Simulation summary

formula; space group; functional; unscreened plasma energy of free electrons [eV]; least unscreened plasma energy over polarisations [eV]; lowest plasmon [eV]; plasmonic quality −ε1/ε2 at 633 nm; sunlight absorbed by an opaque piece [%]; daylight through a 10 nm film [%]
Ni5CuB2; Immm, orthorhombic; r2SCAN meta-GGA; 4.44; 3.99; 10.95; 0.22; 38; 28